| formula | space group | functional | result |
|---|---|---|---|
| RbSbO$_3$ | P6$_3$22 | r²SCAN+rVV10 | cell volume V 326.8 Å³; number of atoms in the cell 20 |
| MnAs (manganese monoarsenide) | Pnma | GGA-PBEsol | cell volume V (8 atoms) 109.1 Å³ |